Simulation summary

Crystal & Space group & Case & Theory & Remark & Result \\
\hline
Fr$_2$PtSb$_2$ & Cmcm, #63 & - & DFT (r2SCAN) & - & density 7.01 g/cm³; energy above competing phases -23 meV/atom \\
ScFClI & R3m & - & r²SCAN+D3(BJ) & - & lowest optical phonon at the zone centre (negative if imaginary) 96.37 cm⁻¹ \\
CdSe (110) [F$\bar{4}$3m] on top of PbSe (110) [Fm$\bar{3}$m] & - & - & r²SCAN+rVV10 & - & work of separation 0.79 J/m²; shortest distance across 2.68 Å; interface dipole 0.47 eV \\
MgZr$_{12}$Al$_3$ & P4/mmm, #123 & - & DFT (r2SCAN) & - & energy of formation -0.2 eV/atom \\
MgRh$_3$B$_2$ & P6/mmm, #191 & - & DFT (r2SCAN) & - & mean Bader basin volume (Mg) 6.4 Å³; mean Bader basin volume (Rh) 18.0 Å³; mean Bader basin volume (B) 7.3 Å³ \\
MoPt12Ga3 & P4/mmm & - & DFT (r2SCAN) & metallic, and in good metals electrons carry most of the heat & bulk over shear modulus 2.96; longitudinal sound speed 4.39 km/s; transverse sound speed 2.12 km/s; mean sound speed 2.38 km/s; Debye temperature 287 K; minimum lattice thermal conductivity 0.79 W/(m K) \\
CaB$_4$Se$_7$ & Pmn2$_1$, #31 & - & r²SCAN + spin-orbit coupling & - & valence spin splitting 0.00 meV; conduction spin splitting 8 meV \\
Sr$_4$Al$_6$O$_{12}$Se & I$\bar{4}$3m, #217 & - & DFT (r2SCAN) & - & strongest infrared line 863 cm-1; strongest infrared line's intensity 6649 km/mol; total infrared intensity 12688 km/mol; highest polar longitudinal frequency 929 cm-1 \\
Rb$_4$SiTe$_4$ & P4$_2$/nmc, #137 & at 300 K & r²SCAN+rVV10 & - & frequency below which heat is carried (50%) 21 cm-1; frequency below which heat is carried (90%) 46 cm-1 \\
BaCa$_2$Zn & Cmcm, #63 & - & DFT (r2SCAN) & - & energy above hull 42 meV/atom; cohesive energy 2.01 eV/atom; density 2.96 g/cm³ \\
antiperovskite Sr$_3$SnO & - & oxygen antisite on the tin site, in the growth that favours it most & r²SCAN+rVV10 with HSE06 band edges & further charges may be stable & formation energy with Fermi level at valence band top (charge +2) 3.26 eV; formation energy with Fermi level at valence band top (charge +1) 2.95 eV \\
Ba$_2$TiS$_4$ & Pnma, #62 & phosphorus substituting for sulfur, site 4c at 0.19 0.25 0.4 & r²SCAN+rVV10 with HSE06 band edges & - & zero phonon line (electron capture at charge 0) 1.80 eV; relaxation energy (electron capture at charge 0) 0.53 eV; mean phonon energy (electron capture at charge 0) 27 meV; lower bound on the Huang Rhys factor (electron capture at charge 0) 19.4; classical barrier to nonradiative capture (electron capture at charge 0) 0.76 eV; emission peak if radiative (electron capture at charge 0) 1.27 eV \\